With PBEsol, we obtain for LaPtSi$_2$ (space group Cmcm) a volume of the conventional unit cell of 305.5 Å³ and a number of formula units Z of 4. Calculations on SnH4 (space group Cmcm) with LDA yield a conventional cell volume of 192.5 Å³, a number of formula units Z of 4 and a volume per atom of 9.624 Å³. With r2SCAN, we obtain for NiO$_4$Ta (space group I4$_1$md) a cell volume V (24 atoms) of 254.5 Å³. Calculations on CeO$_8$PaTi$_2$ (space group I-4) with r2SCAN yield a conventional cell volume (24 atoms) of 300.7 Å³. Calculations on Ge$_2$Na$_2$S$_6$Zn (space group Cc) with MS2 yield a volume of the conventional unit cell (Z = 4) of 1020 Å³. With PET-MAD-S 1.6 (machine-learned potential), we obtain for vacancy-ordered double perovskite Cs$_2$I$_6$Sn a volume of the conventional unit cell (36 atoms) of 1617 Å³ and a volume per atom of 44.93 Å³. With HISS, we obtain for HfSiTi (space group P4/nmm) a unit cell volume (6 atoms) of 105.6 Å³ and a volume per atom of 17.60 Å³. With PET-OMat-S (machine-learned potential), we obtain for ZrHfN2 (space group Pmmn) a unit cell volume of 95.50 Å³ and a number of formula units Z of 2. With PBEsol, we obtain for CuO$_3$Sr$_2$ (space group Immm) a unit cell volume (Z = 2) of 170.2 Å³. Calculations on BiSbTe$_3$ (space group R3m) with SevenNet-0+D3(BJ) (machine-learned potential) yield a conventional cell volume (hexagonal axes, Z = 3) of 486.6 Å³ and a volume per atom of 32.44 Å³. With r2SCAN+rVV10, we obtain for dry ice (CO$_2$) a unit cell volume (Z = 4) of 161.2 Å³. Calculations on ZnSn2Sb2 (space group Cmc21) with r2SCAN+rVV10 yield a unit cell volume of 1272 Å³ and a number of atoms in the cell of 40. With r2SCAN, we obtain for Ge$_3$Ni$_2$SiY$_3$ (space group I4$_1$md) a cell volume of 686.2 Å³ and a number of atoms in the cell of 36. With PBE+D3(BJ), we obtain for KNbCl6 (space group F-43m) a conventional cell volume of 943.6 Å³, a number of formula units Z of 4 and a volume per atom of 29.49 Å³. Calculations on orthorhombic BaSi2 (space group Pnma) with r2SCAN yield a volume of the conventional unit cell (Z = 8) of 707.6 Å³ and a volume per atom of 29.48 Å³. Calculations on CsCl-type ClH$_4$N (space group P-43m) with LAK yield a cell volume of 56.04 Å³ and a number of atoms in the cell of 6. With SevenNet-l3i5 (machine-learned potential), we obtain for AgCuGeSe$_3$ (space group Cm) a unit cell volume (12 atoms) of 293.1 Å³. With r2SCAN, we obtain for MgZn2O3 (space group Immm) a unit-cell volume (Z = 2) of 115.0 Å³. Calculations on La$_4$S$_4$SeTe (space group C2/m) with PBEsol yield a unit cell volume of 669.9 Å³ and a number of formula units Z of 2. With WC, we obtain for antifluorite Li2S (space group Fm-3m) a cell volume (12 atoms) of 187.0 Å³. Calculations on ordered Sn$_{0.75}$Ge$_{0.25}$Te (space group Pm-3m) with PET-OMat-S (machine-learned potential) yield a cell volume V of 252.3 Å³ and a number of atoms in the cell of 8. With r2SCAN, we obtain for C$_{16}$CrO$_{48}$Ti$_7$ (space group P-1) a unit-cell volume of 823.0 Å³ and a number of formula units Z of 1. Calculations on Ni$_{16}$Si$_7$V$_6$ G-phase with r2SCAN yield a volume of the conventional unit cell (Z = 4) of 1329 Å³. With PBE, we obtain for α-Ti a unit cell volume (2 atoms) of 34.71 Å³ and a volume per atom of 17.36 Å³.